Simulation summary

tetragonal BiInO6Ta in P42nm, no. 102 by r²SCAN -> R at λ = 450 nm 12 %, R at λ = 550 nm 21 %, R at λ = 633 nm 21 %, R at λ = 650 nm 20 %
orthorhombic B2Ti3 in Cmcm, no. 63 by r²SCAN -> formation energy from the elements -0.59 eV per atom
Rb2PtS2(001) on a SiO2(001) [P41212] substrate by r²SCAN+rVV10 -> minimum atom–atom distance between film and substrate 2.18 angstrom, dipole potential step across the interface -5.89 eV
rhombohedral Ba2C6MgN6O6 in R-3, no. 148 by r²SCAN -> upper limit of the phonon spectrum 1589 cm-1, frequency of the highest longitudinal optical (LO) mode at the Γ point 1589 cm-1, average phonon frequency 657 cm-1, T_D derived from the average phonon frequency 1260 K, maximum phonon gap 150 cm-1, E_ZPE 122.2 meV/atom
monoclinic Ca2MgMoO6 in P21/c, no. 14 by r²SCAN -> Pugh's ductility index (B/G) 1.74, P-wave velocity V_P 7.83 km s⁻¹, transverse sound velocity 4.47 km s⁻¹, Debye velocity 4.97 km s⁻¹, Debye characteristic temperature 655 K, κ_min 1.8 W/(m K)
(101)-oriented tetragonal Ba5MgSr4 surface in P4/mmm, no. 123, 8.6 Å thick by r²SCAN -> density of states N(E) averaged over approximately E_F ± 0.2 eV 1.475 states/eV per atom
(110)-oriented tetragonal As2BaGe surface in I-42d, no. 122 by r²SCAN -> VBM depth below vacuum 3.81 eV
trigonal Au2Ga2ScY in P-3m1, no. 164 by r²SCAN -> bulk elastic modulus 105 GPa
rhombohedral Ba2Nb3O12W in R-3m, no. 166 by r²SCAN+U -> mean atomic volume 15.7 Å³ per atom
tetragonal MgO6RuSb in P42nm, no. 102, at T = 300 K by r²SCAN -> lattice thermal conductivity 22 W/(m K), isotopically pure κ_ph 22 W/(m K), phonon thermal conductivity κ_ph in grains of size 100 nm 11 W/(m K), phonon thermal diffusivity D_ph 7.9 mm²/s, isochoric heat capacity Cv 2.74 MJ/(m³ K), heat-capacity-weighted anharmonic linewidth-to-frequency ratio in percent 0.94
tetragonal Cs2CuF5 in P4/mmm, no. 123 by r²SCAN -> EFG tensor eigenvalue V_zz for Cs 9.64 ×10²¹ V/m², (V_xx − V_yy)/V_zz at the Cs site 0.83, size of the Cs NMR quadrupolar coupling C_Q 0.799 MHz, highest Cs NQR frequency 0.159 MHz, EFG tensor eigenvalue V_zz for Cu 9.27 ×10²¹ V/m², (V_xx − V_yy)/V_zz at the Cu site 0.00
hilgardite-1A (Ca2B5O9Cl·H2O) in P1 by r²SCAN -> elastic tensor component C11 227 GPa, elastic tensor component C12 56.1 GPa, elastic tensor component C13 57.0 GPa, elastic tensor component C22 151 GPa, elastic tensor component C23 34.6 GPa, elastic tensor component C33 151 GPa
monoclinic Ca4Nb2O9 in P21/c, no. 14, N incorporated on the O sublattice (N_{O}), Wyck. 4e, frac. coords 0.48 0.21 0.22, defect's lowest-energy growth limit by r²SCAN with HSE06 band edges (remark: further charges may be stable) -> defect formation energy E^f for a mid-gap Fermi level 1.96 eV
(31-2)-oriented monoclinic O3RuSr surface in C2/m, no. 12, O3RuSr termination above O3RuSr by r²SCAN -> scalar surface stress ½ Tr f (positive if tensile) 1.2 N/m
(100)-oriented cubic AgCs2F6Sc surface in Fm-3m, no. 225 by r²SCAN -> E_surf 0.38 J m⁻²
cubic O3W in Pm-3m, no. 221 by r²SCAN + spin-orbit coupling (remark: The undoped crystal's own electrons and holes change the coefficient by 10 μV/K or more up to 10¹⁸ per cm³ at 600 K and up to 10²⁰ at 900 K, and the second set's often at heavier doping and lower temperature too. Those values, of which some even have their sign reversed, hang on the gap, and on giving electrons and holes the same relaxation time. r2SCAN usually makes a gap too narrow. HSE06 gives these bands a gap of 1.51 eV) -> undoped electrical conductivity over relaxation time at 600 K 0.018 ×10¹⁸ per Ω m s, undoped electrical conductivity over relaxation time at 900 K 0.37 ×10¹⁸ per Ω m s
interface of In0.375Al0.5Ga0.125N with AlN (substrate: GaN(0001)) by HSE06 + spin-orbit coupling -> conduction band offset (AlN relative to In0.375Al0.5Ga0.125N) 1.90 eV, calculated E_g(In0.375Al0.5Ga0.125N) 2.47 eV, calculated E_g(AlN) 5.08 eV
(100)-oriented D022 MoNi3 surface, 3.5 Å thick by r²SCAN -> E_surf 2.81 J m⁻²
rhombohedral Cd2P2Se6 in R-3, no. 148 by r²SCAN+rVV10 -> √⟨u²⟩ per Cartesian component for Cd at 0 K 0.049 angstrom, √⟨u²⟩ per Cartesian component for P at 0 K 0.047 angstrom, √⟨u²⟩ per Cartesian component for Se at 0 K 0.046 angstrom
AgZn2AlSe4 in I-42m by PET-OMAD-S (machine-learned potential) -> mean atomic volume 23.2 Å³ per atom
WPt2Ge3 in Pmc21 by r²SCAN -> EFG tensor eigenvalue V_zz for W -10.2 ×10²¹ V/m², (V_xx − V_yy)/V_zz at the W site 0.65
PtSe2(0001) on a ZnSe(110) substrate by r²SCAN+rVV10 -> minimum atom–atom distance between film and substrate 3.29 angstrom, dipole potential step across the interface 0.10 eV
orthorhombic LaYO3 in Pnma by r²SCAN shifted to the HSE06 gap -> photon energy hν at the 1 per micron onset of direct absorption 6.42 eV, calculated onset–gap separation (E_onset − E_gap) 0.11 eV, photon energy hν at the 10 per micron onset of direct absorption 6.60 eV, linear absorption coefficient (direct transitions, 589 nm) 0.00 per μm, theoretical maximum power conversion efficiency of a 0.5 μm thick solar cell from direct absorption 0.0 %
monoclinic Ga2Te3 in Cc, no. 9 by r²SCAN+rVV10 and r²SCAN (remark: signs depend on the cell's orientation) -> e31 coefficient -0.07 C/m², e32 coefficient -0.09 C/m², e33 coefficient -0.05 C/m², e35 coefficient 0.00 C/m²